Task: estimate the r2SCAN meta-GGA result for Na4P4O8N4H4·2H2O in C2/c.
Answer: formation energy relative to the convex hull 37 meV per atom, E_coh per atom 4.34 eV per atom and crystallographic density Dx 2.29 g/cc

Q: What does r²SCAN+rVV10 give for HgInSeCl in P3m1?
A: The formation energy relative to the convex hull is 139 meV per atom, the E_coh per atom is 2.50 eV per atom, the crystallographic density Dx is 5.65 g/cc and the heat of formation with spin-orbit effects included is -0.623 eV per atom.

Q: What does r2SCAN meta-GGA give for Na2Ba6Ru2V2O17 in P63/mmc?
A: The formation energy relative to the convex hull is 0.0 meV per atom, the E_coh per atom is 5.52 eV per atom and the crystallographic density Dx is 5.46 g/cc.

Task: estimate the r²SCAN+rVV10 result for CsRbPdH₂ in R3m.
Answer: formation energy relative to the convex hull 28 meV per atom, E_coh per atom 2.42 eV per atom and crystallographic density Dx 3.64 g/cc